Simulation summary

At the HSE06+BSE level, Sc2Sr3O6 (space group I4/mmm) ((001) biaxial strain, ε = +1.2%) shows a binding energy of the lowest zero-momentum exciton of 0.724 eV and a n_BSE(589 nm) of 1.979.
According to HSE06+BSE, BSF (space group R3m) (at the lattice parameters of BSeF) has a binding energy of the lowest zero-momentum exciton of 0.782 eV and a n_BSE(589 nm) of 2.216.